First-principles data

formula; symmetry; functional; remark; result
CrMoSiO₆; No. 102; r2SCAN+U; -; net magnetic moment 0.00 μB per formula unit
Ag₂IrNbS₄ (silver iridium niobium sulfide); No. 160; r2SCAN+rVV10; -; magnetic moment 0.00 μB/formula unit
SiS₂; No. 5; r²SCAN; -; total magnetic moment 0.00 μB per formula unit
V₂Zn₅In intermetallic; No. 21; r²SCAN; another spin order may be lower; net moment 5.01 μB/formula unit
CdI2-type TiCl₂; -; HSE06+D3; the magnetic order is undecided; net magnetic moment 0.00 μB/formula unit
MgCoGe (magnesium cobalt germanide); No. 62; r²SCAN; -; total magnetic moment 0.00 μB per formula unit
Ag₃ScO₃ (silver scandium oxide); No. 2; r²SCAN; the magnetic order is undecided; magnetic moment per formula unit 0.05 μB
HoSb2O4Cl; P4/mmm; r2SCAN+SOC; another spin order may be lower; total magnetic moment per formula unit 3.95 μB
MnB₄ (manganese boride); No. 71; r²SCAN; other calculations of this phase find no net moment; total spin moment 0.64 μB/formula unit
MoCu₆ intermetallic; No. 192; r²SCAN; -; total spin moment per formula unit 0.00 μB
Mg₆GaGe₂ (magnesium gallium germanide); No. 71; r²SCAN; -; total magnetic moment per formula unit 0.00 μB
NaSbS₂; No. 146; r²SCAN; -; total spin moment 0.00 μB/formula unit
K₂CoO₃ (potassium cobalt oxide); No. 63; r²SCAN; -; total spin moment 0.00 μB per formula unit
Pd3Sn2Sb; Pnma; r2SCAN+rVV10; -; net magnetic moment 0.00 μB per formula unit
InBrF₂; No. 74; r2SCAN+rVV10; -; magnetic moment 0.00 μB per formula unit
Tl₃Mn₂Se₄ (thallium manganese selenide); No. 15; r2SCAN+rVV10; -; net magnetic moment 0.00 μB per formula unit